Simulation summary

When ZrCu₃Si₂ [C2/m, monoclinic] is calculated with DFT-r2SCAN, the distance to the convex hull is 34 meV/atom, the crystal binding energy relative to isolated atoms is 4.85 eV/atom, the density of states at the Fermi level is 0.25 per eV per atom, the bare electronic specific heat coefficient γ is 3.60 mJ/(mol K²) and the ρ_calc is 6.69 g/cc. We ran DFT-r2SCAN on NbPt9Zn2 [P4/mmm] and found that its distance to the convex hull is 0.0 meV/atom, its crystal binding energy relative to isolated atoms is 5.57 eV/atom, its density of states at the Fermi level is 0.66 per eV per atom, its bare electronic specific heat coefficient γ is 18.8 mJ/(mol K²), its ρ_calc is 18.2 g/cc and its ΔEf with SOC is -0.505 eV/atom. When ZrRhPtIn [F4̄3m, cubic] is calculated with DFT-r2SCAN, the distance to the convex hull is 67 meV/atom, the crystal binding energy relative to isolated atoms is 5.64 eV/atom, the density of states at the Fermi level is 0.56 per eV per atom, the bare electronic specific heat coefficient γ is 5.28 mJ/(mol K²), the ρ_calc is 11.95 g/cc and the ΔEf with SOC is -0.830 eV/atom. When CaMgPtGa [Cmc2₁, orthorhombic] is calculated with DFT-r2SCAN, the distance to the convex hull is 15 meV/atom, the crystal binding energy relative to isolated atoms is 3.87 eV/atom, the density of states at the Fermi level is 0.39 per eV per atom, the bare electronic specific heat coefficient γ is 3.68 mJ/(mol K²), the ρ_calc is 6.63 g/cc and the ΔEf with SOC is -0.773 eV/atom. When WC-type zirconium monotelluride (ZrTe) is calculated with PET-OMAD-S (machine-learned potential), the lowest zone-center optical phonon frequency (negative if imaginary) is 209.2 cm⁻¹, the isotropically averaged linear thermal expansion coefficient (TEC) at 300 K is 9.069 ×10⁻⁶ K⁻¹, the average Grüneisen parameter at 300 K is 1.552, the constant-pressure heat capacity at 300 K is 48.14 J/(mol K) and the entropy (298.15 K) is 69.38 J/(mol K). When HfTi₂Ni₉ [P6₃/mmc, hexagonal] (double counting: fixed, bands: pbesol, kelvin: 600) is calculated with PBEsol+DMFT at 600 K with a fixed double counting, the share of the density of states projected onto magnetic ions at the poorer gap edge in dynamical mean-field theory (0 if there is no gap or a wide band sets it) is 0.00 % and the electronic heat capacity coefficient by DMFT is 12 mJ/(mol K²). When amorphous ZrO₂–SiO₂–HfO₂ (69 mol% ZrO₂, 26 mol% SiO₂, 5 mol% HfO₂) is calculated with r²SCAN+rVV10 (remark: a learned potential made the glass), the S_vib(300 K) is 2.12 k_B per atom and the zero-point energy per atom is 77.4 meV/atom. We ran PBEsol+DMFT on AuNiAgIn [F222, orthorhombic] and found that its electronic specific heat coefficient is 5.920 mJ/(mol K²).